Calculations on Sc2CuAl9 (P4/mmm) with r2SCAN yield a hyperbolic bandwidth of 0.00 eV and an interband ε_2 averaged over 800–2500 nm of 53.

Calculations on orthorhombic LaMo₂B₆ (Immm) with r2SCAN yield a hyperbolic bandwidth of 0.00 eV and an interband ε_2 averaged over 800–2500 nm of 39.